First-principles data

GGA-PBEsol gives orthorhombic Fe1 Ge3 Pd2 (Pnma) a unit-cell volume of 355.2 Å³ and a number of formula units Z of 4.